Simulation summary

* AlPt2In (#25): PET-OMat-S (machine-learned potential) volume of the conventional unit cell 75.74 Å³, number of formula units Z 1
* Pd5GaAs (#123): DFT (r2SCAN) cell volume V (7 atoms) 107.9 Å³, volume per atom 15.41 Å³
* NaVSi2O6 (#15): r2SCAN+D3 unit cell volume 421.2 Å³, number of formula units Z 4
* K4Os2TaNbO12 (#141): HSE06+D3 volume of the unit cell 955.2 Å³, number of formula units Z 4
* CrRh8 (#139): MACE-MPA-0 (machine-learned potential) conventional cell volume (18 atoms) 251.8 Å³
* SrZn2As2 (#164): DFT (r2SCAN) unit cell volume 111.9 Å³, number of formula units Z 1
* NpGa6 (#123): PET-OMat-S (machine-learned potential) conventional cell volume (7 atoms) 212.6 Å³, volume per atom 30.37 Å³
* ordered In0.8Ga0.2P (#82): DFT (r2SCAN) unit-cell volume 491.0 Å³, number of atoms in the cell 20
* Ba2SnBi2 (#71): DFT (PBEsol) unit cell volume 368.1 Å³, number of atoms in the cell 10, volume per atom 36.81 Å³
* YSbI6 (P312): PBE+D3 cell volume V (8 atoms) 328.6 Å³, volume per atom 41.07 Å³
* Hf4Si2GeZn (#187): PET-MAD-S 1.6 (machine-learned potential) unit cell volume 156.4 Å³, number of formula units Z 1
* hcp Ar (P63/mmc): PBEsol+D3(BJ) conventional cell volume 71.19 Å³, number of atoms in the cell 2
* magnesium selenide (#217): DFT (r2SCAN) conventional cell volume (16 atoms) 525.7 Å³
* ordered TlGaTe0.5Se1.5 (#42): DFT (PBEsol) volume of the conventional unit cell 846.8 Å³, number of atoms in the cell 32, volume per atom 26.46 Å³
* Mn3Cr5Fe3Si5 (#160): DFT (PBEsol) (remark: doubtful) cell volume V (hexagonal axes, 48 atoms) 529.9 Å³
* LuCuZnTe3 (#160): r2SCAN+rVV10 unit cell volume (hexagonal axes) 491.4 Å³, number of formula units Z 3, volume per atom 27.30 Å³
* barium magnesium carbonate (#167): DFT (r2SCAN) volume of the conventional unit cell (hexagonal axes, Z = 6) 732.0 Å³
* LaRu2B2 (#70): optB88-vdW cell volume (40 atoms) 615.9 Å³, volume per atom 15.40 Å³
* NiAg2Cu4 (#107): vdW-DF-C09 cell volume V 178.2 Å³, number of formula units Z 2
* Pt3Cu (#194): DFT (PBEsol) cell volume V 113.9 Å³, number of formula units Z 2
* SbGa2Al4P7 (Imm2): PET-OMAD-S (machine-learned potential) volume of the unit cell 601.1 Å³, number of formula units Z 2, volume per atom 21.47 Å³
* BaBO3 (#1): hybrid DFT (HSE06) unit cell volume 159.2 Å³, number of formula units Z 2
* Mg2Zn4GeO8 (#139): DFT-LDA unit cell volume (Z = 2) 294.6 Å³
* LaPd4Al3 (#166): optB88-vdW volume of the unit cell (hexagonal axes) 436.6 Å³, number of formula units Z 3